Calculated properties

Formula	Symmetry	Functional	Result
trigonal KMgNiIO6	P312	r2SCAN meta-GGA	electron density of states mass 0.48 m_e; effective density of conduction states at 300 K 8.3e+18 per cm³; distance to the next conduction band of its spin 0.95 eV; distance to the conduction bottom of the other spin 0.09 eV; hole mass 8.7 m_e; hole density of states mass 9.9 m_e
tetragonal Ti2Pd9Te	P4/mmm	r2SCAN meta-GGA	resistivity times mean free path along worst axis 41.1 ×10⁻¹⁶ Ω m²